{"formula": "RbLiSnCl6", "sg": "P312, #149", "case": "at a pressure of 2 GPa", "xc": "HSE06+BSE", "lowest direct exciton binding energy [eV]": 1.727, "first bright exciton energy E_X [eV]": 3.199, "n at 589 nm including e–h interaction": 1.882}
{"formula": "Cs3Ag3As2", "sg": "R-3m, #166", "xc": "r2SCAN+rVV10", "electron effective mass m_n* (density of states) [m₀]": 0.44, "effective conduction band density of states (300 K) [per cm³]": 7.3e+18, "energy separation between the two lowest conduction bands [eV]": 0.23, "effective mass of holes [m₀]": 1.3, "DOS effective mass m*_DOS (holes) [m₀]": 4.2, "valence-band effective DOS at 300 K [per cm³]": 2.2e+20}
{"formula": "Nb8Al", "sg": "Fmmm", "xc": "r²SCAN", "real permittivity ε′ at 633 nm": -12, "imaginary part of the dielectric constant at a wavelength of 633 nm": 22}
{"formula": "RuTeSe", "sg": "P213, #198", "xc": "r²SCAN", "heat capacity per unit mass at constant volume and 298 K [kJ/(kg K)]": 0.227}
{"formula": "MgScCrS4", "sg": "Imma, #74", "xc": "r²SCAN", "mean Cr spin magnetic moment including the spin polarization it induces [Bohr magnetons]": 3}
{"formula": "Ca2Au4GaGe3", "sg": "P-4m2, #115", "case": "[001] axis strained by +1%, remaining dimensions unchanged", "xc": "r²SCAN", "mean distance to the closest neighbouring atom [Å]": 2.708, "shortest Ca–neighbor distance in the first coordination shell [Å]": 3.271, "distance from calcium to the furthest atom in its first coordination sphere [Å]": 3.575}
{"formula": "CaMgAg4Ga2", "sg": "R-3m, #166", "xc": "r²SCAN", "imaginary part of the interband dielectric function at 0.5 eV": 64, "imaginary part of the interband dielectric function at 0.75 eV": 34, "imaginary part of the interband dielectric function at 1 eV": 28, "imaginary part of the interband dielectric function at 1.25 eV": 24, "imaginary part of the interband dielectric function at 1.5 eV": 17, "imaginary part of the interband dielectric function at 2 eV": 13}
{"formula": "La3InCrS7", "sg": "P1, #1", "xc": "r²SCAN", "ΔE_hull [meV atom⁻¹]": 28, "atomisation energy per atom [eV/atom]": 5.09, "calculated density [g/cm3]": 4.69}
{"formula": "PrHo3S6", "sg": "P21/m", "xc": "r²SCAN", "ion-clamped dielectric constant": 6.35, "ionic dielectric constant": 9.21, "refr. index": 2.52, "Δn": 0.041, "normal-incidence reflectance below the band gap": 0.187, "clamped-ion polarisability [Å³ per formula unit]": 36.0}
{"formula": "Cu2BeSiSe4", "sg": "I-42m", "case": "at 300 K", "xc": "r²SCAN", "κ_L,a [W/m-K]": 8.7, "phonon thermal conductivity along b [W/m-K]": 8.7, "lattice thermal conductivity along the c axis [W/m-K]": 6.9}
{"formula": "TiAu5", "sg": "Cmmm, #65", "xc": "HSEsol", "atomic volume [Å^3/atom]": 17}
{"formula": "Ba2LaSbO6", "sg": "R-3", "case": "electrons", "xc": "HSE06+SOC", "peak τ-scaled power factor σS²/τ at 300 K [×10¹⁰ W/(m K² s)]": 10, "peak τ-scaled power factor σS²/τ at 600 K [×10¹⁰ W/(m K² s)]": 29, "peak τ-scaled power factor σS²/τ at 900 K [×10¹⁰ W/(m K² s)]": 50}
{"formula": "Ni5Pt3", "sg": "R-3m, #166", "xc": "r²SCAN", "remark": "the magnetic order is undecided", "total magnetic moment per atom [Bohr magnetons per atom]": 0.6}
{"formula": "Rh4Pt5Cu", "sg": "P4/mmm, #123", "xc": "r²SCAN", "volume scaling exponent of the magnetic moment": 6.91, "B [GPa]": 244}
{"formula": "ZrNbGe2Sb2", "sg": "P4mm", "xc": "optB88-vdW", "DOS within ~0.4 eV of E_F [states/eV per atom]": 0.315}
{"formula": "SrAg(CO3)2", "sg": "C2/c, #15", "xc": "r²SCAN", "minimum C–O interatomic distance [Å]": 1.27, "minimum Ag–O interatomic distance [Å]": 2.15, "minimum Sr–O interatomic distance [Å]": 2.43}
{"formula": "hydrogen trititanate (Ti3O5(OH)2)", "sg": "C2/m, #12", "case": "n-type conduction", "xc": "r2SCAN+SOC", "900 K Seebeck coefficient when doped to 1e+18 carriers per cubic centimeter [μV K⁻¹]": -777, "900 K Seebeck coefficient when doped to 1e+19 carriers per cubic centimeter [μV K⁻¹]": -579, "900 K Seebeck coefficient when doped to 1e+20 carriers per cubic centimeter [μV K⁻¹]": -381, "900 K Seebeck coefficient when doped to 1e+21 carriers per cubic centimeter [μV K⁻¹]": -183}
{"formula": "Co2Ni5", "sg": "C2/m, #12", "case": "double counting: fixed, bands: r2scan, kelvin: 600", "xc": "r2SCAN+DMFT at 600 K with a fixed double counting", "magnetic-ion PDOS normalized to the total DOS at the poorer DMFT gap edge (0 when the gap is absent or determined by a wide band) [%]": 0.00}
{"formula": "NaVCl4", "sg": "C2/c", "xc": "r2SCAN+U+rVV10", "electron effective mass m_n* (density of states) [m₀]": 3.5, "effective conduction band density of states (300 K) [per cm³]": 1.6e+20, "energy offset of the next same-spin conduction band [eV]": 0.00, "separation between the spin-up and spin-down conduction band minima [eV]": 1.20, "effective mass of holes [m₀]": 3.0, "DOS effective mass m*_DOS (holes) [m₀]": 1.9}
{"formula": "Pd4Pt4Bi", "sg": "I4/mmm, #139", "xc": "r²SCAN", "Drude plasma energy ħΩ_p [eV]": 4.68, "root mean square (RMS) electron velocity on the Fermi surface [×10⁵ m/s]": 3.80, "electrical resistivity times electron MFP [×10⁻¹⁶ Ω m²]": 9.57, "smallest intraband plasma frequency [eV]": 4.45, "largest principal plasma frequency [eV]": 5.12, "resistivity × MFP along the best axis [×10⁻¹⁶ Ω m²]": 7.99}
{"formula": "gallium nitride (GaN)", "case": "vacancy-Si pair (Vac_Ga–Si_Ga)", "xc": "HSE", "binding energy E_b (Si_Ga^{•} + Vac_Ga^{×} -> (Si_Ga–Vac_Ga)^{•}, > 0 is attractive) [eV]": 0.46, "binding energy E_b (Si_Ga^{•} + Vac_Ga′ -> (Si_Ga–Vac_Ga)^{×}, > 0 is attractive) [eV]": 0.94, "binding energy E_b (Si_Ga^{•} + Vac_Ga′′ -> (Si_Ga–Vac_Ga)′, > 0 is attractive) [eV]": 1.29, "binding energy E_b (Si_Ga^{•} + Vac_Ga′′′ -> (Si_Ga–Vac_Ga)′′, > 0 is attractive) [eV]": 1.65}
{"formula": "NiPt", "sg": "P-1", "xc": "r²SCAN", "⟨q_Bader⟩(Ni) [e]": 0.38, "⟨q_Bader⟩(Pt) [e]": -0.38}
{"formula": "TiMnTe8", "sg": "P422", "xc": "rev-vdW-DF2", "total magnetic moment per atom [Bohr magnetons per atom]": 0.2}
{"formula": "Sr6YAl(BO3)6", "sg": "R-3", "case": "Be on B's site", "xc": "DD-RSH-CAM", "(+/0) charge transition level above the VBM [eV]": 2.76, "(+/0) charge transition level below the CBM [eV]": 6.14, "(0/-) charge transition level above the VBM [eV]": 2.94, "(0/-) charge transition level below the CBM [eV]": 5.96}
{"formula": "Sr2AlSiP", "sg": "P21/m, #11", "xc": "r2SCAN+rVV10", "minimum Al–P interatomic distance [Å]": 2.28, "minimum Al–Si interatomic distance [Å]": 2.49, "minimum Sr–P interatomic distance [Å]": 2.94}
{"formula": "CuPdOSe", "sg": "P4/nmm, #129", "xc": "r²SCAN", "reflectance dip wavelength [nm]": 520, "reflectance at the local minimum of the reflection spectrum [%]": 43}
{"formula": "C13H11N3O3", "sg": "Pc, #7", "xc": "r2SCAN+rVV10", "electron effective mass m_n* (density of states) [m₀]": 2.4, "effective conduction band density of states (300 K) [per cm³]": 9.4e+19, "energy separation between the two lowest conduction bands [eV]": 0.01, "effective mass of holes [m₀]": 9.7, "DOS effective mass m*_DOS (holes) [m₀]": 9.3, "valence-band effective DOS at 300 K [per cm³]": 7.1e+20}
{"formula": "Ba2GeTe2Se2", "sg": "P21/m, #11", "case": "temp. 600 K", "xc": "r2SCAN+rVV10", "median MFP of heat-carrying phonons [nm]": 8.9, "median heat-carrier speed [km s⁻¹]": 1.5, "median heat-carrier lifetime [ps]": 4.8}
{"formula": "Pd3AuSb8", "sg": "R-3", "xc": "r²SCAN", "atomic volume [Å^3/atom]": 24}
{"formula": "Sr6Si2NH", "sg": "P21/c, #14", "xc": "r2SCAN+rVV10 shifted to the HSE06 gap", "calculated E_onset − E_g [eV]": 0.05, "photon energy at which the direct absorption coefficient reaches 10 μm⁻¹ [eV]": 1.62, "absorption coefficient at 589 nm from direct transitions [per μm]": 31, "photovoltaic efficiency limit of a 0.5 μm film from direct optical transitions [%]": 31.8}
{"formula": "Hg2CdZnS4", "sg": "I-42m", "case": "In on Cd's site, in the growth that favours it most", "xc": "r2SCAN with HSE06 band edges", "formation energy for E_F in the middle of the band gap [eV]": -0.39}
{"formula": "MgGa2SnO6", "sg": "R3, #146", "xc": "r²SCAN", "B_0 [GPa]": 193}